DFT results

According to DFT (r2SCAN), the barium niobium cobalt arsenide BaNbCoAs₂ (I4̄m2) has a calculated density of 6.60 g/cm³, a cohesive energy per atom of 4.56 eV atom⁻¹ and a D(E_F) of 0.168 per eV per atom.